DFT results

| Crystal | Symmetry | Theory | Result |
|---|---|---|---|
| Fe3V3C | Fd-3m | r2SCAN+SOC | orbital moments (spins along a, V) -0.023 μB |
| Co6Y12Sr | Im-3 | r2SCAN+SOC | orbital moments (spins along a, Y) -0.004 μB; orbital moments (spins along a, Co) 0.041 μB |
| Mn2NbHf | P4/mmm | r2SCAN+SOC | orbital moments (spins along a, Mn) -0.007 μB |
| Al4Pd5Ti | P4/mmm | r2SCAN+SOC | orbital moments (spins along a, Ti) -0.003 μB |
| Fe2LaGeSi | I4mm | r2SCAN+SOC | orbital moments (spins along c, La) 0.001 μB |
| Cr2MnSe4 | Fd-3m | r2SCAN+SOC | orbital moments (spins along a, Mn) 0.008 μB; orbital moments (spins along a, Cr) -0.004 μB; orbital moments (spins along a, Se) 0.003 μB |
| CuPd5Ti2 | I4/mmm | r2SCAN+SOC | orbital moments (spins along c, Ti) -0.004 μB |
| NiCoFeV | Pmmm | r2SCAN+SOC | orbital moments (spins along a, V) -0.010 μB; orbital moments (spins along a, Co) 0.049 μB; orbital moments (spins along a, Ni) 0.005 μB; orbital moments (spins along b, V) -0.017 μB |
| NaGe2VO6 | C2/c | r2SCAN+SOC | orbital moments (spins along b, V) -0.040 μB |
| Rh3MnY2 | R-3m | r2SCAN+SOC | orbital moments (spins along [0.50 1 −0.19], Rh) 0.000 μB |
| Mo2Ti6Zr | P-3m1 | r2SCAN+SOC | orbital moments (spins along c, Zr) -0.004 μB; orbital moments (spins along a, Zr) -0.003 μB |
| PtIrMnTa | Pmmm | r2SCAN+SOC | orbital moments (spins along c, Pt) 0.012 μB |
| VCuKCl6 | C2 | r2SCAN+SOC | orbital moments (spins along b, Cu) 0.024 μB; orbital moments (spins along b, V) -0.033 μB |
| Ag2Pd8Ni | C2/m | r2SCAN+SOC | orbital moments (spins along b, Ni) 0.074 μB |
| VCrCo2 | P4/mmm | r2SCAN+SOC | orbital moments (spins along c, V) -0.006 μB; orbital moments (spins along c, Co) 0.038 μB; orbital moments (spins along a, V) -0.008 μB; orbital moments (spins along a, Co) 0.038 μB |
| InCo2FeC | P4/mmm | r2SCAN+SOC | orbital moments (spins along a, Co) 0.039 μB |